Calculated properties

norsethite BaMg(CO$_3$)$_2$ (space group #167) by r²SCAN => u$_{rms}$ of Ba along c at 298 K 0.118 Å, rms displacement of Ba perpendicular to c at 298 K 0.095 Å, u$_{rms}$ of Mg along c at 298 K 0.103 Å, rms displacement of Mg perpendicular to c at 298 K 0.083 Å, u$_{rms}$ of C along c at 298 K 0.102 Å, rms displacement of C perpendicular to c at 298 K 0.089 Å
RhCo$_2$Ni intermetallic (space group #25), biaxial ε$_∥$ = +1.5%, (001) plane by GGA-PBEsol => longest Co bond length in the first coordination shell 2.593 Å, relative change in the (001) interplanar spacing -1.134 %
C$_{11}$H$_{15}$CuN$_3$O$_5$ (space group #2) by r2SCAN+rVV10 => mean N Bader volume 16.0 Å³, mean H Bader volume 4.8 Å³, mean Cu Bader volume 11.5 Å³, mean C Bader volume 8.7 Å³, mean O Bader volume 15.6 Å³
Sr$_2$AuGa$_3$Sn$_4$ intermetallic (space group #115) by r²SCAN => Drude plasma energy ħΩ_p 5.02 eV, root mean square (RMS) electron velocity on the Fermi surface 9.68 ×10⁵ m/s, product of electrical resistivity ρ and carrier mean free path λ 20.6 ×10⁻¹⁶ Ω m², minimum plasma energy ħω_p 1.78 eV, Drude plasma energy (maximum over directions) 6.01 eV, product of resistivity and electron mean free path along the most favourable axis 14.8 ×10⁻¹⁶ Ω m²
Al4Sb2O9 (space group Pbam) by HSE06 => calculated minimum vertical gap between the valence and conduction bands 4.23 eV, calculated fundamental gap including spin–orbit effects 4.12 eV, calculated lowest direct bandgap including spin-orbit interaction 4.21 eV
RbLiVCl$_6$ (rubidium lithium vanadium chloride) (space group #149) by r2SCAN+U+rVV10 => cell volume per atom 27 Å^3/atom
Li$_4$AuNI$_2$ (space group #71) by PBEsol+U => minimum optical phonon frequency ω$_{min}$ at the Γ point (imaginary modes negative) -136.0 cm^-1
Y$_7$Zn intermetallic (space group #123) by r²SCAN => second-order elastic constant C$_{11}$ 86.0 GPa, second-order elastic constant C$_{12}$ 12.8 GPa, second-order elastic constant C$_{13}$ 31.7 GPa, second-order elastic constant C$_{33}$ 59.9 GPa, second-order elastic constant C$_{44}$ 38.8 GPa, second-order elastic constant C$_{66}$ 19.8 GPa
NiPt$_2$O$_2$(AsO$_4$) (space group #15) by r2SCAN+U => modulus of rigidity 79.9 GPa, Young's modulus 206 GPa, Poisson's coefficient ν 0.29, density 9.01 g/cc, bulk modulus −V(∂P/∂V) 164 GPa, elastic anisotropy index Aᵁ 1.1
Na$_3$ScPa$_2$Te$_6$ (sodium scandium protactinium telluride) (space group #12) by r2SCAN+rVV10 => Sc–Te nearest-neighbor distance 2.99 Å, Pa–Te nearest-neighbor distance 3.10 Å, Na–Te nearest-neighbor distance 3.15 Å
Br4 I2 Os1 Rb2 (space group Fmmm) by r2SCAN+rVV10 => occupation n_4p per Br atom 5.4, mean energy of the filled bromine 4p states measured from the valence band edge -2.89 eV
Cs1 O2 Sm1 (space group P6$_{3}$/mmc) by r²SCAN => electron–LO-phonon coupling constant α$_e$ 2.38, electron-polaron binding energy E$_b$ 132 meV, electron polaron effective mass 0.85 m0, valence-band Fröhlich constant 4.45, polaron binding energy E$_p$ (holes) 258 meV, effective LO phonon energy ħω_LO 54 meV
Y$_2$Ni$_3$Zn intermetallic (space group #69) by r²SCAN => Y-4d N(E$_F$) per eV per Y atom 0.82, Ni-3d N(E$_F$) per eV per Ni atom 0.54, Zn-3d N(E$_F$) per eV per Zn atom 0.015
CH5MnO4P (space group Pnma) by r2SCAN+rVV10 shifted to the HSE06 gap => refractive index extrapolated to infinite wavelength 1.58, high-frequency dielectric constant ε$_∞$ 2.49, real refractive index (589 nm) 1.59, double refraction at long wavelengths 0.024, birefringence Δn at 589 nm 0.025, Abbe number (ν$_d$) 67
Mn$_2$TiSb (manganese titanium antimonide) (space group #225) by r2SCAN + spin-orbit coupling => μ$_{orb}$ of Mn (spins ∥ a) 0.015 μ_B, μ$_{orb}$ of Ti (spins ∥ a) -0.011 μ_B, μ$_{orb}$ of Sb (spins ∥ a) -0.003 μ_B
C$_6$H$_7$FO$_3$ (space group #1) by rVV10 => electron band mass 2.45 m0
a-Ge$_{23}$Se$_{77}$ by r2SCAN with HSE06's shift (remark: a learned potential made the glass) => optical constant n at 1550 nm 2.490
SrMgSi (strontium magnesium silicide) (space group #62), Al$_\text{Mg}$ center, growth conditions giving the lowest defect formation energy by r2SCAN with HSE06 band edges => ΔE$_f$(q = +1) with the Fermi energy at the VBM 0.16 eV, ΔE$_f$(q = 0) with the Fermi energy at the VBM 0.50 eV
LaInAl intermetallic (space group #157), neutral Al$_\text{i}$ center, 27 atoms/cell by r²SCAN => largest host-atom relaxation distance 2.591 Å
A-site-ordered perovskite Cu$_{3}$Fe$_{4}$HoO$_{12}$ (space group Im-3) by r2SCAN+U => phonon free energy at 50 K 67 meV/atom, phonon free energy at 100 K 66 meV/atom, phonon free energy at 200 K 58 meV/atom, phonon free energy at 298 K 42 meV/atom, phonon free energy at 600 K -41 meV/atom, phonon free energy at 1000 K -206 meV/atom
La$_3$MoS$_6$ (lanthanum molybdenum sulfide) (space group #58) by r2SCAN+rVV10 => magnetic moment per atom 0.0 Bohr magnetons per atom
CaIn2F8 (space group C2/m), F vacancy, site 4i at 0.19 0 0.81 by r2SCAN with HSE06 band edges => zero-phonon line energy E$_{ZPL}$ for capture of a hole by the defect with charge 0 5.70 eV, Franck-Condon shift d$_{FC}$ for capture of a hole by a center of charge 0 2.01 eV, average phonon energy for hole capture in charge state 0 42 meV, Huang–Rhys factor S (lower bound, hole capture, q = 0) 47.4, classical barrier height E$_b$ for nonradiative h⁺ capture at q = 0 1.69 eV, vertical emission energy for radiative hole capture by the 0 state 3.69 eV
CsRbHfCl$_6$ (cesium rubidium hafnium chloride) (space group #163) by r2SCAN+rVV10 => absolute value of the nuclear quadrupole coupling constant of rubidium 8.18 MHz, highest ν$_{NQR}$(Rb) 4.09 MHz, electric field gradient (EFG) V$_{zz}$ at hafnium nuclei 1.03 ×10²¹ V/m², asymmetry parameter of the electric field gradient at Hf 0.00, absolute value of the nuclear quadrupole coupling constant of hafnium 83.7 MHz, highest ν$_{NQR}$(Hf) 17.9 MHz
2H-MoS2 (space group P63/mmc), F on S's site next to P on S's site by HSE06 => pairing energy (positive if bound) for E$_F$ at the VBM 0.48 eV, pairing energy (positive if bound) for E$_F$ at midgap 0.32 eV, pairing energy (positive if bound) for E$_F$ at the CBM -0.04 eV, pairing energy (positive if bound) for neutral pair from neutral constituents 1.03 eV
BiPdTe (space group P213) by r2SCAN+rVV10 => Bi-6s N(E$_F$) per eV per Bi atom 0.067, Bi-6p N(E$_F$) per eV per Bi atom 0.32, Pd-4d N(E$_F$) per eV per Pd atom 0.36, Te-5s N(E$_F$) per eV per Te atom 0.033, Te-5p N(E$_F$) per eV per Te atom 0.53
Hf$_2$ZrNi$_4$Sb$_4$ (hafnium zirconium nickel antimonide) (space group #121), holes by r2SCAN + spin-orbit coupling (remark: The undoped crystal's own electrons and holes change the coefficient by 10 μV/K or more up to 10¹⁸ per cm³ at 600 K and up to 10¹⁹ at 900 K, and the second set's often at heavier doping and lower temperature too. Those values, of which some even have their sign reversed, hang on the gap, and on giving electrons and holes the same relaxation time. HSE06 gives these bands a gap of 0.87 eV) => maximum S²σ/τ at room temperature 25 ×10¹⁰ W/(m K² s), maximum S²σ/τ at 600 K 49 ×10¹⁰ W/(m K² s), maximum S²σ/τ at 900 K 60 ×10¹⁰ W/(m K² s)
BaPb2S3 (space group Immm) by r2SCAN+rVV10 => occupation n_5p per Ba atom 6.0, mean energy of the filled barium 5p states measured from the valence band edge -12.18 eV, occupation n_6s per Pb atom 1.9, mean energy of the filled lead 6s states measured from the valence band edge -6.92 eV, occupation n_6p per Pb atom 1.6, occupation n_3p per S atom 4.9
Hf3Ni2AuZn3 (space group P-62m) by r²SCAN => second-order elastic constant C$_{11}$ 241 GPa, second-order elastic constant C$_{12}$ 102 GPa, second-order elastic constant C$_{13}$ 124 GPa, second-order elastic constant C$_{33}$ 186 GPa, second-order elastic constant C$_{44}$ 83.2 GPa
BaCu$_2$As$_2$ (barium copper arsenide) (space group #139) by r²SCAN => ρ$_a$(300 K) 41 μΩ·cm, resistivity ρ$_c$ at room temperature 90 μΩ·cm
Cs$_2$PuCl$_4$F$_2$ (space group #12) by r2SCAN+rVV10 => magnetic moment per atom 0.4 Bohr magnetons per atom
CaCr$_2$F$_{12}$ (calcium chromium fluoride) (space group #2) by r2SCAN+U+rVV10 => calculated monolayer bandgap E$_g$ 0.97 eV, calculated smallest monolayer direct gap within a single spin channel 0.99 eV
Y$_6$Sb$_2$TeSe$_3$ (space group #12) by r2SCAN+rVV10 => color coordinate L* 56, a* -1, CIE b* -4, C* 4